Computed values

compound, symmetry, method, work function [eV]
hexagonal Fe3InSi2(11-20), "P6/mmm, #191", r²SCAN, 3.95